crystal; symmetry; case; method; result
MgCu; Pm-3m, no. 221; -; r2SCAN+rVV10; "density 4.86 g/cm³; energy above competing phases 51 meV/atom; cohesive energy 3.02 eV/atom; states at Fermi level 0.28 per eV per atom"
InS; P6_3/mmc, no. 194; 2D form, 3 layers; PET-OMat-S+D3(BJ) (machine-learned potential); cleavage energy 0.32 J/m²